Calculated properties

rVV10 run on AsNbO4 (P-1) finished: volume = 13.7 Å³ per atom
DFT (r2SCAN) run on HoOF (R-3m), (01-12) surface, ending in OF over Ho finished: outer atoms move out from slab middle (F) = 0.12 Å, outer atoms move out from slab middle (O) = -0.08 Å
DFT (r2SCAN) run on ordered K0.5Na0.5MgSi2O5F (C2) finished: shear modulus = 29 GPa, Young's modulus = 77 GPa
DFT (r2SCAN) run on Zr2Fe3Ir (R-3m) finished: bulk modulus = 163 GPa
r²SCAN+rVV10 run on BaCoGa (P4/nmm) finished: interband ε2 (3 eV) = 7.4, interband ε2 (5 eV) = 5.3
DFT (r2SCAN) run on NbVO5 (I-4) finished: bulk modulus = 47 GPa
r²SCAN+rVV10 run on C2H7NaO4S2 (Pna2_1) finished: field gradient Vzz (Na) = 0.34 ×10²¹ V/m², field gradient's asymmetry (Na) = 0.50, quadrupole coupling size (Na) = 0.862 MHz, highest NQR line (Na) = 0.449 MHz
DFT (r2SCAN) run on PbCdSSe (R3m) finished: electron effective mass = 0.22 electron masses
hybrid DFT (HSE06) run on Hf3O3N2 (Cm), H interstitial (H(i)) (remark: further charges may be stable) finished: transition level above valence band (+1/-1) = 2.96 eV, transition level below conduction band (+1/-1) = 1.47 eV
DFT (r2SCAN) run on Y3GeOS (P21/m) finished: unscreened plasma energy of free electrons = 2.31 eV, least unscreened plasma energy over polarisations = 1.80 eV, lowest plasmon = 14.77 eV, sunlight absorbed by an opaque piece = 63 %, daylight through a 10 nm film = 44 %, width of hyperbolic range = 0.00 eV
r²SCAN+rVV10 with HSE06 band edges run on Pb (001) on polar orthorhombic hafnia-structured HfO2 (100) finished: electron barrier = 1.48 eV
r²SCAN+rVV10 run on Ta2PtS7 (C2/m) finished: bulk over shear modulus = 1.50, longitudinal sound speed = 3.31 km/s, transverse sound speed = 1.97 km/s, mean sound speed = 2.18 km/s, Debye temperature = 240 K, minimum lattice thermal conductivity = 0.55 W/(m K)
DFT (r2SCAN) run on La4OsRhFe2Si8 (Cm), (001) plane strained biaxially by +0.5% finished: volume = 18.7 Å³ per atom
r²SCAN+rVV10 run on GdNi2Ga (Pmma) finished: bulk modulus = 108 GPa
DFT (r2SCAN) run on BaMgIn (C2/m) finished: interband ε2 (3 eV) = 11, interband ε2 (5 eV) = 3.5
DFT (r2SCAN) run on Mg3RhAu (Cmcm) finished: field gradient Vzz (Rh) = -2.42 ×10²¹ V/m², field gradient's asymmetry (Rh) = 0.16
HSE06+SOC run on Ge3SeS2 (P2_1/m), holes finished: highest power factor over relaxation time (with a coefficient of at least 100 microvolt per K, 600 K) = 13 ×10¹⁰ W/(m K² s)
hybrid DFT (HSE06) run on Ti2Ni2Ga (P4/mbm) finished: computed band gap = 0.00 eV
r²SCAN+rVV10 run on glassy Si0.5Sr0.27Al0.23O1.61 (remark: a learned potential made the glass) finished: Cahill-Pohl minimum thermal conductivity at 300 K = 0.96 W/(m K), Cahill-Pohl minimum thermal conductivity at high temperature = 1.1 W/(m K), longitudinal speed of sound = 5.22 km/s, transverse speed of sound = 3.00 km/s
SCAN run on PbGeO3 (Pmmn) (remark: doubtful) finished: hole mass (harmonic mean over directions) = 1.127 m_e
DFT (r2SCAN) run on (10-12) CaCu2S2 surface (P-3m1), outermost layer S, subsurface Cu, from the bulk band edges finished: surface electron affinity = 2.70 eV
DFT (r2SCAN) run on wurtzite BeO finished: highest polar longitudinal frequency = 1112 cm-1; vs observed: zone-centre LO phonon = 1070 cm⁻¹ (infrared Lorentz oscillator parameter)
DFT (r2SCAN) run on Sr2NBr (R-3m), at 600 kelvin finished: frequency below which heat is carried in 100 nm grains (50%) = 71 cm-1, frequency below which heat is carried in 100 nm grains (90%) = 148 cm-1
DFT (r2SCAN) run on V5GaSi2 (I4/mcm) finished: electrons per atom (filled shells, Ga 4p) = 2.6, band centre from the Fermi level (filled shells, Ga 4p) = -3.46 eV
DFT (r2SCAN) run on ordered In0.5Ga0.5As (Cmmm), with the lattice vectors of InGaSb2 (remark: doubtful: it relaxed to a cell whose proportions differ from the given one's by over 8%) finished: density of states within about 0.2 eV of the Fermi level = 0.416 states/eV per atom
r²SCAN+rVV10 run on hexagonal NiSb (0001) deposited on hexagonal BaTiSi3O9 (0001) finished: shortest distance across = 1.97 Å
DFT (r2SCAN) run on TiMo5 (C2/m) finished: elastic constant (C11) = 360 GPa, elastic constant (C12) = 202 GPa, elastic constant (C13) = 167 GPa, elastic constant (C22) = 377 GPa, elastic constant (C23) = 155 GPa, elastic constant (C33) = 410 GPa
DFT (r2SCAN) run on Ni2PtAu (Pmmm) finished: magnetisation = 0.42 T, spin polarisation at Fermi level = -67 %
DFT (r2SCAN) run on Y4Ru3Rh (P4/mmm) finished: wavelength (dip in reflectance) = 440 nm, reflectance (dip in reflectance) = 35 %
DFT (r2SCAN) run on LiLa2C3O9F (P-6m2) finished: lowest optical phonon at the zone centre (negative if imaginary) = -38.01 cm⁻¹, mean electronic relative permittivity = 3.019, long-wavelength refractive index (mean over directions) = 1.738, birefringence (extraordinary less ordinary index) = -0.169
DFT (r2SCAN) run on Ca2LaY (P4mm) finished: field gradient Vzz (La) = -2.58 ×10²¹ V/m², field gradient's asymmetry (La) = 0.00, quadrupole coupling size (La) = 12.8 MHz, highest NQR line (La) = 2.75 MHz, field gradient Vzz (Y) = 2.26 ×10²¹ V/m², field gradient's asymmetry (Y) = 0.00
DFT (r2SCAN) run on La2YMgCo (P4/mmm) finished: mean Bader charge (La) = 0.79 e, mean Bader charge (Y) = 1.19 e, mean Bader charge (Mg) = -1.04 e, mean Bader charge (Co) = -1.73 e